Computed values

We ran r2SCAN+rVV10 on rhombohedral InPu3Rb3S8 in R-3m, no. 166 and found that its principal component of the electric field gradient at the rubidium site is -6.24 ×10²¹ V/m², its asymmetry parameter η of the Rb EFG tensor is 0.41, its abs(CQ) for Rb is 20.1 MHz, its highest NQR transition frequency for Rb is 10.3 MHz, its principal component of the electric field gradient at the indium site is 0.53 ×10²¹ V/m² and its asymmetry parameter η of the In EFG tensor is 0.00.
When monoclinic N3Na3Tc in P21/c, no. 14 is calculated with r2SCAN, the principal component of the electric field gradient at the technetium site is -8.87 ×10²¹ V/m², the asymmetry parameter η of the Tc EFG tensor is 0.72, the abs(CQ) for Tc is 27.7 MHz and the highest NQR transition frequency for Tc is 4.41 MHz.
We ran r2SCAN on trigonal As2C2Hf3Nb in P3m1, no. 156 and found that its principal component of the electric field gradient at the niobium site is -2.31 ×10²¹ V/m², its asymmetry parameter η of the Nb EFG tensor is 0.00, its abs(CQ) for Nb is 17.9 MHz and its highest NQR transition frequency for Nb is 2.98 MHz.
When orthorhombic CoMn6Ru in Cmmm, no. 65 is calculated with r2SCAN, the principal component of the electric field gradient at the cobalt site is -1.06 ×10²¹ V/m², the asymmetry parameter η of the Co EFG tensor is 0.35, the abs(CQ) for Co is 10.7 MHz, the highest NQR transition frequency for Co is 2.27 MHz, the principal component of the electric field gradient at the ruthenium site is 0.79 ×10²¹ V/m² and the asymmetry parameter η of the Ru EFG tensor is 0.04.
When tetragonal BaCu4Si2 in I4/mcm, no. 140 is calculated with r2SCAN, the principal component of the electric field gradient at the barium site is 24.8 ×10²¹ V/m², the asymmetry parameter η of the Ba EFG tensor is 0.00, the abs(CQ) for Ba is 141 MHz, the highest NQR transition frequency for Ba is 70.6 MHz, the principal component of the electric field gradient at the copper site is -2.44 ×10²¹ V/m² and the asymmetry parameter η of the Cu EFG tensor is 0.00.
When tetragonal AlFe4GaTi2 in P4/mmm, no. 123 is calculated with r2SCAN, the principal component of the electric field gradient at the iron site is -2.47 ×10²¹ V/m², the asymmetry parameter η of the Fe EFG tensor is 0.92, the principal component of the electric field gradient at the gallium site is 0.37 ×10²¹ V/m², the asymmetry parameter η of the Ga EFG tensor is 0.79, the abs(CQ) for Ga is 1.54 MHz and the highest NQR transition frequency for Ga is 0.849 MHz.
We ran r2SCAN on hexagonal Ga3GeRh2Sc3 in P-62m, no. 189 and found that its principal component of the electric field gradient at the gallium site is -9.27 ×10²¹ V/m², its asymmetry parameter η of the Ga EFG tensor is 0.71, its abs(CQ) for Ga is 38.3 MHz, its highest NQR transition frequency for Ga is 20.7 MHz, its principal component of the electric field gradient at the germanium site is 1.75 ×10²¹ V/m² and its asymmetry parameter η of the Ge EFG tensor is 0.00.
We ran r2SCAN+U+rVV10 on trigonal Cl6MnNaRb in P312, no. 149 and found that its principal component of the electric field gradient at the rubidium site is -2.35 ×10²¹ V/m², its asymmetry parameter η of the Rb EFG tensor is 0.00, its abs(CQ) for Rb is 7.59 MHz, its highest NQR transition frequency for Rb is 3.80 MHz, its principal component of the electric field gradient at the sodium site is 0.52 ×10²¹ V/m² and its asymmetry parameter η of the Na EFG tensor is 0.00.
When monoclinic Ag2Au3 in C2/m, no. 12 is calculated with r2SCAN, the principal component of the electric field gradient at the silver site is -2.27 ×10²¹ V/m² and the asymmetry parameter η of the Ag EFG tensor is 0.97.
When Ni8GaP2 in P-1 is calculated with r2SCAN, the principal component of the electric field gradient at the gallium site is 9.10 ×10²¹ V/m², the asymmetry parameter η of the Ga EFG tensor is 0.17, the abs(CQ) for Ga is 37.6 MHz, the highest NQR transition frequency for Ga is 18.9 MHz, the principal component of the electric field gradient at the phosphorus site is -2.87 ×10²¹ V/m² and the asymmetry parameter η of the P EFG tensor is 0.79.
We ran r2SCAN on NaCd(BF4)F2 in C2 and found that its principal component of the electric field gradient at the sodium site is -0.80 ×10²¹ V/m², its asymmetry parameter η of the Na EFG tensor is 0.32, its abs(CQ) for Na is 2.01 MHz, its highest NQR transition frequency for Na is 1.02 MHz, its principal component of the electric field gradient at the cadmium site is 8.06 ×10²¹ V/m² and its asymmetry parameter η of the Cd EFG tensor is 0.48.
When rhombohedral CaLa3Ni14 in R3m, no. 160 is calculated with r2SCAN, the principal component of the electric field gradient at the calcium site is 0.10 ×10²¹ V/m², the asymmetry parameter η of the Ca EFG tensor is 0.00, the abs(CQ) for Ca is 0.099 MHz and the highest NQR transition frequency for Ca is 0.021 MHz.
When Y3Mg3PtCuGa in P-6 is calculated with r2SCAN, the principal component of the electric field gradient at the copper site is 1.70 ×10²¹ V/m², the asymmetry parameter η of the Cu EFG tensor is 0.00, the abs(CQ) for Cu is 9.05 MHz, the highest NQR transition frequency for Cu is 4.53 MHz, the principal component of the electric field gradient at the gallium site is 3.03 ×10²¹ V/m² and the asymmetry parameter η of the Ga EFG tensor is 0.00.
When Cs3LaY2S6 in C2/m is calculated with r2SCAN+rVV10, the principal component of the electric field gradient at the lanthanum site is 7.61 ×10²¹ V/m², the asymmetry parameter η of the La EFG tensor is 0.05, the abs(CQ) for La is 37.9 MHz, the highest NQR transition frequency for La is 8.12 MHz, the principal component of the electric field gradient at the yttrium site is 2.24 ×10²¹ V/m² and the asymmetry parameter η of the Y EFG tensor is 0.04.
When orthorhombic InMg4Sc3 in Immm, no. 71 is calculated with r2SCAN, the principal component of the electric field gradient at the indium site is -11.8 ×10²¹ V/m², the asymmetry parameter η of the In EFG tensor is 0.25, the abs(CQ) for In is 221 MHz and the highest NQR transition frequency for In is 36.7 MHz.
When orthorhombic Cu2MnO7Sr2Y in Ima2, no. 46 is calculated with r2SCAN+U, the principal component of the electric field gradient at the strontium site is -4.49 ×10²¹ V/m², the asymmetry parameter η of the Sr EFG tensor is 0.14, the abs(CQ) for Sr is 33.1 MHz, the highest NQR transition frequency for Sr is 5.51 MHz, the principal component of the electric field gradient at the yttrium site is -2.39 ×10²¹ V/m² and the asymmetry parameter η of the Y EFG tensor is 0.01.
We ran r2SCAN on orthorhombic CW2 in Pbcn, no. 60 and found that its principal component of the electric field gradient at the tungsten site is -14.8 ×10²¹ V/m², its asymmetry parameter η of the W EFG tensor is 0.44, its principal component of the electric field gradient at the carbon site is 0.25 ×10²¹ V/m² and its asymmetry parameter η of the C EFG tensor is 0.67.
We ran r2SCAN on tetragonal AlAu4Ba2Zn3 in P-4m2, no. 115 and found that its principal component of the electric field gradient at the barium site is 2.41 ×10²¹ V/m², its asymmetry parameter η of the Ba EFG tensor is 0.43, its abs(CQ) for Ba is 13.8 MHz, its highest NQR transition frequency for Ba is 7.10 MHz, its principal component of the electric field gradient at the aluminum site is 0.11 ×10²¹ V/m² and its asymmetry parameter η of the Al EFG tensor is 0.00.
When monoclinic WO2 in P21/c is calculated with r2SCAN+U, the principal component of the electric field gradient at the tungsten site is -22.2 ×10²¹ V/m² and the asymmetry parameter η of the W EFG tensor is 0.77.
We ran r2SCAN on trigonal CaS3Sc2 in P-3m1, no. 164 and found that its principal component of the electric field gradient at the calcium site is -0.62 ×10²¹ V/m², its asymmetry parameter η of the Ca EFG tensor is 0.00, its abs(CQ) for Ca is 0.610 MHz, its highest NQR transition frequency for Ca is 0.131 MHz, its principal component of the electric field gradient at the scandium site is 0.14 ×10²¹ V/m² and its asymmetry parameter η of the Sc EFG tensor is 0.00.
We ran r2SCAN on hexagonal Ca2Ga3Ir in P63/mmc, no. 194 and found that its principal component of the electric field gradient at the calcium site is 2.52 ×10²¹ V/m², its asymmetry parameter η of the Ca EFG tensor is 0.00, its abs(CQ) for Ca is 2.49 MHz, its highest NQR transition frequency for Ca is 0.533 MHz, its principal component of the electric field gradient at the gallium site is -9.24 ×10²¹ V/m² and its asymmetry parameter η of the Ga EFG tensor is 0.16.
When trigonal CuNb2S4 in P3m1, no. 156 is calculated with r2SCAN+rVV10, the principal component of the electric field gradient at the copper site is -4.26 ×10²¹ V/m², the asymmetry parameter η of the Cu EFG tensor is 0.00, the abs(CQ) for Cu is 22.7 MHz and the highest NQR transition frequency for Cu is 11.3 MHz.
We ran r2SCAN on hexagonal CuGeNd3S7 in P63, no. 173 and found that its principal component of the electric field gradient at the copper site is 8.30 ×10²¹ V/m², its asymmetry parameter η of the Cu EFG tensor is 0.00, its abs(CQ) for Cu is 44.1 MHz, its highest NQR transition frequency for Cu is 22.1 MHz, its principal component of the electric field gradient at the germanium site is -2.34 ×10²¹ V/m² and its asymmetry parameter η of the Ge EFG tensor is 0.00.
We ran r2SCAN on orthorhombic Ga6Ni6Zr in Immm, no. 71 and found that its principal component of the electric field gradient at the zirconium site is -5.50 ×10²¹ V/m², its asymmetry parameter η of the Zr EFG tensor is 0.10, its abs(CQ) for Zr is 23.4 MHz and its highest NQR transition frequency for Zr is 7.01 MHz.
When orthorhombic Ta3Zr in Cmmm, no. 65 is calculated with r2SCAN, the principal component of the electric field gradient at the zirconium site is -13.2 ×10²¹ V/m², the asymmetry parameter η of the Zr EFG tensor is 0.42, the abs(CQ) for Zr is 56.0 MHz and the highest NQR transition frequency for Zr is 16.3 MHz.
We ran r2SCAN on rhombohedral F6RbSb in R-3, no. 148 and found that its principal component of the electric field gradient at the rubidium site is 3.01 ×10²¹ V/m², its asymmetry parameter η of the Rb EFG tensor is 0.00, its abs(CQ) for Rb is 9.72 MHz, its highest NQR transition frequency for Rb is 4.86 MHz, its principal component of the electric field gradient at the antimony site is -1.79 ×10²¹ V/m² and its asymmetry parameter η of the Sb EFG tensor is 0.00.
We ran r2SCAN on Hf2GaAs3 in P-4m2 and found that its principal component of the electric field gradient at the hafnium site is -6.69 ×10²¹ V/m², its asymmetry parameter η of the Hf EFG tensor is 0.65, its abs(CQ) for Hf is 545 MHz, its highest NQR transition frequency for Hf is 112 MHz, its principal component of the electric field gradient at the gallium site is -11.8 ×10²¹ V/m² and its asymmetry parameter η of the Ga EFG tensor is 0.00.
When tetragonal Co4Si2Ti in P42/mnm, no. 136 is calculated with r2SCAN, the principal component of the electric field gradient at the titanium site is 2.50 ×10²¹ V/m², the asymmetry parameter η of the Ti EFG tensor is 0.11, the abs(CQ) for Ti is 14.9 MHz, the highest NQR transition frequency for Ti is 3.19 MHz, the principal component of the electric field gradient at the cobalt site is -1.30 ×10²¹ V/m² and the asymmetry parameter η of the Co EFG tensor is 0.99.
We ran r2SCAN on tetragonal Co2La2O3Se2 in I4/mmm, no. 139 and found that its principal component of the electric field gradient at the lanthanum site is 8.17 ×10²¹ V/m², its asymmetry parameter η of the La EFG tensor is 0.15, its abs(CQ) for La is 40.7 MHz, its highest NQR transition frequency for La is 8.70 MHz, its principal component of the electric field gradient at the cobalt site is -9.48 ×10²¹ V/m² and its asymmetry parameter η of the Co EFG tensor is 0.96.
We ran r2SCAN on HfPd5Cu2 in I4/mmm and found that its principal component of the electric field gradient at the hafnium site is -2.92 ×10²¹ V/m², its asymmetry parameter η of the Hf EFG tensor is 0.00, its abs(CQ) for Hf is 238 MHz, its highest NQR transition frequency for Hf is 51.0 MHz, its principal component of the electric field gradient at the copper site is 0.13 ×10²¹ V/m² and its asymmetry parameter η of the Cu EFG tensor is 0.00.
We ran r2SCAN on tetragonal CaPtSi2Zn in I-4m2, no. 119 and found that its principal component of the electric field gradient at the calcium site is 0.06 ×10²¹ V/m², its asymmetry parameter η of the Ca EFG tensor is 0.00, its abs(CQ) for Ca is 0.064 MHz, its highest NQR transition frequency for Ca is 0.014 MHz, its principal component of the electric field gradient at the zinc site is -1.39 ×10²¹ V/m² and its asymmetry parameter η of the Zn EFG tensor is 0.00.
When triclinic C16H12F3N3O3S in P-1, no. 2 is calculated with r2SCAN+rVV10, the principal component of the electric field gradient at the sulfur site is 3.23 ×10²¹ V/m², the asymmetry parameter η of the S EFG tensor is 0.16, the abs(CQ) for S is 5.42 MHz and the highest NQR transition frequency for S is 2.72 MHz.